Simulation summary

Task: estimate the PET-OMat-S (machine-learned potential) result for Cd1 Ge1 K2 S2 Se2 (space group No. 5).
Answer: conventional cell volume (Z = 2) 440.9 Å³

Q: What does r²SCAN+U give for wolframite-type iron(II) molybdate (space group No. 13)?
A: The conventional cell volume (12 atoms) is 129.5 Å³ and the volume per atom is 10.79 Å³.

Q: What does DFT-HSE06 give for intermetallic ZrPtAu7 (space group No. 44)?
A: The conventional cell volume is 318.0 Å³, the number of atoms in the cell is 18 and the volume per atom is 17.67 Å³.

Q: What does vdW-DF3-opt2 give for Ca2Pt2Hg (space group Immm)?
A: The conventional cell volume is 220.4 Å³ and the number of atoms in the cell is 10.

Task: estimate the DFT (LDA) result for Al3 As2 P1 (space group No. 44).
Answer: conventional cell volume (Z = 2) 258.2 Å³

Q: What does r²SCAN+U+rVV10 give for Ni2PdSnO5 (nickel palladium tin oxide) (space group No. 15)?
A: The conventional cell volume is 779.8 Å³ and the number of formula units Z is 8.

Q: What does DFT-r2SCAN give for intermetallic Sr3Au3Ga (space group No. 12)?
A: The conventional cell volume (28 atoms) is 765.0 Å³.

Q: What does SOGGA give for intermetallic Co3Ga2Al2 (space group No. 166)?
A: The conventional cell volume (hexagonal axes) is 263.3 Å³ and the number of formula units Z is 3.

Q: What does DFT-HSE06 give for NaScTi2O6 (space group P21/m)?
A: The conventional cell volume is 413.6 Å³, the number of formula units Z is 4 and the volume per atom is 10.34 Å³.

Q: What does DFT-PBEsol give for Y2InAl2N5 (space group R3m)?
A: The conventional cell volume (hexagonal axes) is 347.4 Å³ and the number of atoms in the cell is 30.

Q: What does DFT-r2SCAN give for Pb3BiTe4 (space group Pm-3m)?
A: The conventional cell volume (8 atoms) is 277.9 Å³ and the volume per atom is 34.74 Å³.

Task: estimate the DFT-r2SCAN result for TiWCu (space group P4/nmm).
Answer: conventional cell volume (Z = 2) 87.46 Å³